First-principles data

CrYS3 in No. 62 by DFT (r2SCAN) -> E_form -1.69 eV/atom
Al3AgSc4 in No. 47 by DFT (r2SCAN) -> E_form -0.44 eV/atom
Mo2LiO6 in No. 146 by r2SCAN+rVV10 -> E_form -2.17 eV/atom
AlGaO3 in No. 8 by WC (remark: doubtful: it includes the strain energy of another functional's geometry) -> E_form -2.39 eV/atom
Fe8V4Y in No. 139 by DFT (r2SCAN) -> E_form -0.04 eV/atom
Ir3Hf2Y2 in No. 166 by MS2 (remark: doubtful: it includes the strain energy of another functional's geometry) -> E_form -0.83 eV/atom
Au8TiZr in No. 83 by N12 -> E_form -0.32 eV/atom
RaGe3 in No. 194 by r2SCAN+rVV10 -> E_form -0.34 eV/atom